r2SCAN+U predicts that Sr3Mn4O12 (P-3m1) has a magnetisation μ0M of 0.10 T and a spin polarization at the Fermi level of -96 %.

r2SCAN gives the SrCu2GeSi(103) surface (I4mm) (outermost layer Cu, subsurface Ge) a work function Φ of 3.60 eV.

r2SCAN gives Pt15AlSn4 (P4/mmm) a density of states at the Fermi level of 0.31 per eV per atom.

PBEsol predicts that AuAsF4 (Pmn21) has an electronic density of states near the Fermi level (within about 0.4 eV) of 0.111 states/eV per atom.